Calculated properties

Calculations on Ba<sub>3</sub>Sc<sub>2</sub>O<sub>6</sub> (space group I4/mmm, no. 139) (ion: O, by: vacancy, directions: 1) with a search for hops corrected in HSE06 (with a learned potential, which alone relaxed some or all structures) yield an E<sub>m</sub>(V_O) along the lowest-barrier path (HSE06) of 0.45 eV.